BaPt2Sb2 (P21/m) by r2SCAN -> reflectance (450 nm) 36 %, reflectance (550 nm) 43 %, reflectance (633 nm) 50 %, reflectance (650 nm) 52 %
AgAsS2O8 (R-3) by r2SCAN -> field gradient Vzz (Ag) 2.53 ×10²¹ V/m², field gradient's asymmetry (Ag) 0.00, field gradient Vzz (As) 0.46 ×10²¹ V/m², field gradient's asymmetry (As) 0.00, quadrupole coupling size (As) 3.44 MHz, highest NQR line (As) 1.72 MHz
a-HfYSrOxNy (Hf:Y:Sr = 80:12:8, O:N = 94:6) by r2SCAN+rVV10 (remark: a learned potential made the glass) -> Cahill-Pohl minimum thermal conductivity at 300 K 0.84 W/(m K), Cahill-Pohl minimum thermal conductivity at high temperature 0.92 W/(m K), longitudinal speed of sound 4.61 km/s, transverse speed of sound 2.35 km/s
YbSb₂S₄ (Pnma) by r2SCAN -> states at Fermi level with spin-orbit coupling 0.76 per eV per atom
Cr₄Sc₂Ge₃C₃ (C2/c) by r2SCAN -> states at the Fermi level 0.29 per eV per atom
IrTcHf₂ (Fm3̄m) by r2SCAN -> net magnetic moment 0.00 μB per atom
Ga₄La₂Ba₆O₁₅ (Cc) by r2SCAN -> hole mass (at 5° from the normal to the bc plane) 3.5 m_e, hole mass (at 5° from c) 6.3 m_e, hole mass (along b) 17 m_e
NiIr4Ga3 (I4/mmm) by r2SCAN -> site moments (Ni) 1.07 μB, site moments (Ir) 0.16 μB
Bi₂Ge₃Te₆ (R3̄m), p-type conduction by r2SCAN + spin-orbit coupling (remark: The undoped crystal's own electrons and holes change the coefficient by 10 μV/K or more up to 10¹⁸ per cm³ at 300 K, up to 10²⁰ at 600 K and up to 10²⁰ at 900 K, and the second set's often at heavier doping and lower temperature too. Those values hang on the gap, and on giving electrons and holes the same relaxation time. r2SCAN usually makes a gap too narrow. HSE06 gives these bands a gap of 0.19 eV) -> Seebeck coefficient at 900 K (doping 1e+20 per cm³) 202 μV/K
amorphous Si40Al38Hf22 oxide by r2SCAN+rVV10 (remark: a learned potential made the glass) -> density 4.240 g/cm³, Young's modulus 103.811 GPa, mean coordination of the cations 4.682, mean bond length 1.831 Å, formation energy -3.186 eV/atom
C₄H₁₈Cl₆Hg₃N₂O₂S₂ (P1̄) by r2SCAN+rVV10 -> electrons per atom (filled shells, N 2p) 3.8, band centre from the valence band top (filled shells, N 2p) -7.31 eV, electrons per atom (filled shells, H 1s) 0.5, band centre from the valence band top (filled shells, H 1s) -5.97 eV, electrons per atom (filled shells, Hg 5d) 9.9, band centre from the valence band top (filled shells, Hg 5d) -5.41 eV
AgCo₂Hf (P4/mmm), at the lattice parameters of HfCo₂Cu by r2SCAN -> lowest optical phonon at the zone centre (negative if imaginary) 134.9 cm⁻¹